Computed values

According to r²SCAN, CoZnGe (space group P4₂/mmc) has a volume of 14 Å³ per atom.